Simulation summary

- FePt3Ga (C2/c): r²SCAN states at the Fermi level per eV per atom of its element (Fe 3d) 0.61, states at the Fermi level per eV per atom of its element (Pt 5d) 0.31, states at the Fermi level per eV per atom of its element (Ga 4s) 0.046, states at the Fermi level per eV per atom of its element (Ga 4p) 0.21
- VCoNi (Cmcm): r²SCAN states at the Fermi level per eV per atom of its element (V 3d) 0.60, states at the Fermi level per eV per atom of its element (Co 3d) 0.32, states at the Fermi level per eV per atom of its element (Ni 3d) 0.33
- Sr2RhSi (Amm2): r²SCAN states at the Fermi level per eV per atom of its element (Sr 4d) 0.31, states at the Fermi level per eV per atom of its element (Rh 4d) 0.46, states at the Fermi level per eV per atom of its element (Si 3p) 0.49
- ZrPt7Ge2 (I4/mmm): r²SCAN states at the Fermi level per eV per atom of its element (Zr 4d) 0.21, states at the Fermi level per eV per atom of its element (Pt 5d) 0.17, states at the Fermi level per eV per atom of its element (Ge 4s) 0.045, states at the Fermi level per eV per atom of its element (Ge 4p) 0.23
- Y2BiAs (R-3m): r2SCAN+rVV10 states at the Fermi level per eV per atom of its element (Y 4d) 0.15, states at the Fermi level per eV per atom of its element (Bi 6s) 0.001, states at the Fermi level per eV per atom of its element (Bi 6p) 0.14, states at the Fermi level per eV per atom of its element (As 4s) 0.00, states at the Fermi level per eV per atom of its element (As 4p) 0.060
- Sr5Rh19P12 (P-62m): r²SCAN states at the Fermi level per eV per atom of its element (Sr 4d) 0.29, states at the Fermi level per eV per atom of its element (Rh 4d) 0.78, states at the Fermi level per eV per atom of its element (P 3p) 0.29
- Ho3Cu4Ge4 (Immm): r²SCAN states at the Fermi level per eV per atom of its element (Ho 5d) 0.30, states at the Fermi level per eV per atom of its element (Cu 3d) 0.081, states at the Fermi level per eV per atom of its element (Ge 4s) 0.011, states at the Fermi level per eV per atom of its element (Ge 4p) 0.16
- ScNiGa (Pnma): r²SCAN states at the Fermi level per eV per atom of its element (Sc 3d) 0.63, states at the Fermi level per eV per atom of its element (Ni 3d) 0.42, states at the Fermi level per eV per atom of its element (Ga 4s) 0.033, states at the Fermi level per eV per atom of its element (Ga 4p) 0.50
- Ti3NbPd (C2/m): r²SCAN states at the Fermi level per eV per atom of its element (Ti 3d) 1.28, states at the Fermi level per eV per atom of its element (Nb 4d) 0.83, states at the Fermi level per eV per atom of its element (Pd 4d) 0.20
- CaPd2Al3 (Cmcm): r²SCAN states at the Fermi level per eV per atom of its element (Ca 3d) 0.39, states at the Fermi level per eV per atom of its element (Pd 4d) 0.20, states at the Fermi level per eV per atom of its element (Al 3p) 0.40
- PdAuTe4 (P2/m): r2SCAN+rVV10 states at the Fermi level per eV per atom of its element (Pd 4d) 0.46, states at the Fermi level per eV per atom of its element (Au 5d) 0.15, states at the Fermi level per eV per atom of its element (Te 5s) 0.030, states at the Fermi level per eV per atom of its element (Te 5p) 0.50
- FeSn3 (I41/acd): r²SCAN states at the Fermi level per eV per atom of its element (Fe 3d) 0.69, states at the Fermi level per eV per atom of its element (Sn 5s) 0.056, states at the Fermi level per eV per atom of its element (Sn 5p) 0.23
- Y2NiAl3 (P63/mmc): r²SCAN states at the Fermi level per eV per atom of its element (Y 4d) 1.09, states at the Fermi level per eV per atom of its element (Ni 3d) 0.78, states at the Fermi level per eV per atom of its element (Al 3p) 0.27
- Ce2Ni3OsSi4 (P-4m2): r²SCAN states at the Fermi level per eV per atom of its element (Ce 5d) 0.44, states at the Fermi level per eV per atom of its element (Ce 4f) 1.07, states at the Fermi level per eV per atom of its element (Ni 3d) 0.20, states at the Fermi level per eV per atom of its element (Os 5d) 0.29, states at the Fermi level per eV per atom of its element (Si 3p) 0.17
- Hf3ZrPt4 (Pm): r²SCAN states at the Fermi level per eV per atom of its element (Hf 5d) 0.74, states at the Fermi level per eV per atom of its element (Zr 4d) 0.85, states at the Fermi level per eV per atom of its element (Pt 5d) 0.11
- Ba5Zn5Ga2 (C2/m): r²SCAN states at the Fermi level per eV per atom of its element (Ba 5d) 0.79, states at the Fermi level per eV per atom of its element (Zn 3d) 0.006, states at the Fermi level per eV per atom of its element (Ga 4s) 0.028, states at the Fermi level per eV per atom of its element (Ga 4p) 0.87
- LaZnBi2 (I4/mmm): r2SCAN+rVV10 states at the Fermi level per eV per atom of its element (La 5d) 0.46, states at the Fermi level per eV per atom of its element (La 4f) 0.16, states at the Fermi level per eV per atom of its element (Zn 3d) 0.004, states at the Fermi level per eV per atom of its element (Bi 6s) 0.030, states at the Fermi level per eV per atom of its element (Bi 6p) 0.28
- La2Ir4ZnSb3 (P-4m2): r²SCAN states at the Fermi level per eV per atom of its element (La 5d) 0.58, states at the Fermi level per eV per atom of its element (La 4f) 0.083, states at the Fermi level per eV per atom of its element (Ir 5d) 0.37, states at the Fermi level per eV per atom of its element (Zn 3d) 0.012, states at the Fermi level per eV per atom of its element (Sb 5s) 0.019, states at the Fermi level per eV per atom of its element (Sb 5p) 0.21
- Y2Co2Sn (C2/c): r²SCAN states at the Fermi level per eV per atom of its element (Y 4d) 0.35, states at the Fermi level per eV per atom of its element (Co 3d) 0.53, states at the Fermi level per eV per atom of its element (Sn 5s) 0.019, states at the Fermi level per eV per atom of its element (Sn 5p) 0.22
- CaIr2Al5 (Immm): r²SCAN states at the Fermi level per eV per atom of its element (Ca 3d) 0.29, states at the Fermi level per eV per atom of its element (Ir 5d) 0.43, states at the Fermi level per eV per atom of its element (Al 3p) 0.34
- TiPd14In (P4/mmm): r²SCAN states at the Fermi level per eV per atom of its element (Ti 3d) 0.44, states at the Fermi level per eV per atom of its element (Pd 4d) 0.82, states at the Fermi level per eV per atom of its element (In 5s) 0.084, states at the Fermi level per eV per atom of its element (In 5p) 0.28
- LaMgZnGe2 (I-4m2): r²SCAN states at the Fermi level per eV per atom of its element (La 5d) 0.77, states at the Fermi level per eV per atom of its element (La 4f) 0.12, states at the Fermi level per eV per atom of its element (Zn 3d) 0.014, states at the Fermi level per eV per atom of its element (Ge 4s) 0.055, states at the Fermi level per eV per atom of its element (Ge 4p) 0.36
- W4Al11 (P-1): r²SCAN states at the Fermi level per eV per atom of its element (W 5d) 0.72, states at the Fermi level per eV per atom of its element (Al 3p) 0.13
- SrLa2Rh (P63/mmc): r²SCAN states at the Fermi level per eV per atom of its element (Sr 4d) 0.78, states at the Fermi level per eV per atom of its element (La 5d) 0.72, states at the Fermi level per eV per atom of its element (La 4f) 0.064, states at the Fermi level per eV per atom of its element (Rh 4d) 0.10
- CaY3S4 (I4/mmm): r²SCAN states at the Fermi level per eV per atom of its element (Ca 3d) 0.23, states at the Fermi level per eV per atom of its element (Y 4d) 0.70, states at the Fermi level per eV per atom of its element (S 3p) 0.058
- Zr5Au4Al (P4/mmm): r²SCAN states at the Fermi level per eV per atom of its element (Zr 4d) 1.35, states at the Fermi level per eV per atom of its element (Au 5d) 0.15, states at the Fermi level per eV per atom of its element (Al 3p) 0.24
- Ca2Ir2Al (C2/c): r²SCAN states at the Fermi level per eV per atom of its element (Ca 3d) 0.17, states at the Fermi level per eV per atom of its element (Ir 5d) 0.55, states at the Fermi level per eV per atom of its element (Al 3p) 0.40
- MnAgAuGa (P-4m2): r²SCAN states at the Fermi level per eV per atom of its element (Mn 3d) 0.28, states at the Fermi level per eV per atom of its element (Ag 4d) 0.036, states at the Fermi level per eV per atom of its element (Au 5d) 0.061, states at the Fermi level per eV per atom of its element (Ga 4s) 0.055, states at the Fermi level per eV per atom of its element (Ga 4p) 0.34
- ZrNi12 (I4/mmm): r²SCAN states at the Fermi level per eV per atom of its element (Zr 4d) 0.44, states at the Fermi level per eV per atom of its element (Ni 3d) 1.19
- Y6Ni20P13 (P-6): r²SCAN states at the Fermi level per eV per atom of its element (Y 4d) 0.57, states at the Fermi level per eV per atom of its element (Ni 3d) 0.61, states at the Fermi level per eV per atom of its element (P 3p) 0.31
- GdCoB4 (Pbam): r²SCAN states at the Fermi level per eV per atom of its element (Gd 5d) 0.063, states at the Fermi level per eV per atom of its element (Gd 4f) 0.009, states at the Fermi level per eV per atom of its element (Co 3d) 0.14, states at the Fermi level per eV per atom of its element (B 2p) 0.026
- Sr2Rh3ZnGa4 (P-4m2): r²SCAN states at the Fermi level per eV per atom of its element (Sr 4d) 0.38, states at the Fermi level per eV per atom of its element (Rh 4d) 0.60, states at the Fermi level per eV per atom of its element (Zn 3d) 0.016, states at the Fermi level per eV per atom of its element (Ga 4s) 0.071, states at the Fermi level per eV per atom of its element (Ga 4p) 0.44